DFT results

[r²SCAN] Zr2AgAl3 (R-3m): Curie temperature = 216 K, mean-field estimate of the ordering temperature = 419 K, Weiss constant θ = 419 K, total magnon bandwidth W_mag = 513 meV
[r2SCAN+U+rVV10] Tl2VCl6 (I4/mmm): Curie temperature = 2.4 K, mean-field estimate of the ordering temperature = 4.8 K, Weiss constant θ = 4.8 K, total magnon bandwidth W_mag = 8.9 meV, D_sw = 7.3 meV Å², magnetic exchange stiffness (A_ex) = 0.01 pJ/m
[r²SCAN] Co₄TaB₂ (Cmmm, #65): Curie temperature = 836 K, mean-field estimate of the ordering temperature = 1340 K, Weiss constant θ = 1340 K, total magnon bandwidth W_mag = 1100 meV
[r²SCAN] Nb₃IrRb₂O₁₂ (R3̄m, #166): Curie temperature = 80 K, mean-field estimate of the ordering temperature = 111 K, Weiss constant θ = 111 K, total magnon bandwidth W_mag = 58 meV
[r²SCAN] NiMn₃Zr₂ (R3̄m, #166): Curie temperature = 695 K, mean-field estimate of the ordering temperature = 824 K, Weiss constant θ = 824 K, total magnon bandwidth W_mag = 251 meV
[r²SCAN] BaCs₅I₈ (I4̄, #82): Curie temperature = 8.2 K, mean-field estimate of the ordering temperature = 143 K, Weiss constant θ = 143 K
[r²SCAN] Ga₂Ru₃La (P6/mmm, #191): Curie temperature = 450 K, mean-field estimate of the ordering temperature = 711 K, Weiss constant θ = 711 K, total magnon bandwidth W_mag = 799 meV
[r²SCAN] NpNiAgO₆ (P3̄1c, #163): Curie temperature = 165 K, mean-field estimate of the ordering temperature = 234 K, Weiss constant θ = -312 K
[r2SCAN+U] V₃Tl₂KF₁₂ (R3̄m, #166): Curie temperature = 4.7 K, mean-field estimate of the ordering temperature = 11 K, Weiss constant θ = 11 K, total magnon bandwidth W_mag = 4.4 meV
[r²SCAN] Co₂CrV (P4/mmm, #123): Curie temperature = 838 K, mean-field estimate of the ordering temperature = 1070 K, Weiss constant θ = 1070 K, total magnon bandwidth W_mag = 478 meV
[r2SCAN+U+rVV10] MoLiCsBr₆ (C2, #5): Curie temperature = 7.8 K, mean-field estimate of the ordering temperature = 19 K, Weiss constant θ = 19 K, total magnon bandwidth W_mag = 10 meV
[r²SCAN] BaLaIrO6 (P312): Curie temperature = 139 K, mean-field estimate of the ordering temperature = 189 K, Weiss constant θ = 189 K, total magnon bandwidth W_mag = 84 meV
[r2SCAN+rVV10] VPtSe₄ (Cm, #8): Curie temperature = 100 K, mean-field estimate of the ordering temperature = 258 K, Weiss constant θ = 258 K, total magnon bandwidth W_mag = 259 meV, D_sw = 210 meV Å², magnetic exchange stiffness (A_ex) = 0.65 pJ/m
[r²SCAN] GaFeCrTi (F4̄3m, #216): Curie temperature = 1550 K, mean-field estimate of the ordering temperature = 1900 K, Weiss constant θ = 1900 K, total magnon bandwidth W_mag = 423 meV, D_sw = 1100 meV Å², magnetic exchange stiffness (A_ex) = 25 pJ/m
[r²SCAN] RhNi₄Hf (F4̄3m, #216): Curie temperature = 247 K, mean-field estimate of the ordering temperature = 321 K, Weiss constant θ = 321 K, total magnon bandwidth W_mag = 612 meV
[r²SCAN] CrRh5Cu2 (I4/mmm): Curie temperature = 534 K, mean-field estimate of the ordering temperature = 662 K, Weiss constant θ = 662 K, total magnon bandwidth W_mag = 234 meV